First-principles data

Crystal; Space group; Theory; Result
lead(IV) chloride; I-42m, tetragonal; vdW-DF-cx; unit cell volume (10 atoms) 321.4 Å³
CoSbSe; P213, cubic; r²SCAN; "volume of the conventional unit cell 216.7 Å³; number of atoms in the cell 12; volume per atom 18.06 Å³"